Calculated properties

CoRh3 in Pm-3m, #221 was studied in SevenNet-l3i5 (machine-learned potential), where its unit cell volume equals 53.50 Å³ and its number of atoms in the cell equals 4.
ordered W0.5Mo0.5Te2 in P2_1/m, #11 was studied in PBE+D3(BJ), where its unit cell volume equals 293.8 Å³, its number of atoms in the cell equals 12 and its volume per atom equals 24.48 Å³.
As2BaNiRu in P4/nmm, #129 was studied in r2SCAN, where its unit cell volume equals 208.6 Å³ and its number of atoms in the cell equals 10.
Cu2La4LiSi4Zn in Imm2, #44 was studied in HSEsol, where its unit cell volume (24 atoms) equals 517.1 Å³.
Cs2AuSbI6 in P4/mmm was studied in MACE-MPA-0 (machine-learned potential), where its unit cell volume equals 453.7 Å³ and its number of atoms in the cell equals 10.
S5TeTiW2 in Cm, #8 was studied in HSE06+D3, where its unit cell volume (18 atoms) equals 357.0 Å³.
YHF in F-43m was studied in PBE, where its unit cell volume (12 atoms) equals 158.2 Å³ and its volume per atom equals 13.18 Å³.
OPb3Sn in Pm-3m, #221 was studied in r2SCAN, where its unit cell volume equals 128.7 Å³ and its number of atoms in the cell equals 5.
Mg2Ir2Ge in P4/mbm was studied in r2SCAN, where its unit cell volume equals 168.4 Å³ and its number of formula units Z equals 2.
Within PBEsol, MgNaO6TaTi in P2_1, #4 is found to have a unit cell volume of 212.8 Å³ and a number of atoms in the cell of 20.
Within MACE-MPA-0 (machine-learned potential), AgLi7O4 in P-43m, #215 is found to have a unit cell volume of 116.2 Å³ and a number of formula units Z of 1.
Within MACE-MPA-0+D3(BJ) (machine-learned potential), Ga2STe2 in C2/m is found to have a unit cell volume (Z = 4) of 594.4 Å³.